Computed values

formula	symmetry	case	functional	computed electronic band gap [eV]
ordered Ba₀.₅Ca₀.₅AgAs₀.₅P₀.₅	C2/m	-	HSE06	0.62
LuCo₂Ge₂	I4/mmm	uniaxial [001] strain of +1.5%	SCAN	0.00
CsV₂Cl₆	C2/m	-	HSE06	1.03
ordered Si₀.₅Ge₀.₅O₂	I4̄	-	CAM-B3LYP	9.94